Calculations on FeNi in Pmmn with r²SCAN yield a plasma frequency of 6.42 eV, a rms Fermi velocity of 5.11 ×10⁵ m/s, a resistivity times mean free path of 8.18 ×10⁻¹⁶ Ω m², a lowest plasma frequency of 5.71 eV, a highest plasma frequency of 6.79 eV and a resistivity times mean free path along best axis of 6.78 ×10⁻¹⁶ Ω m².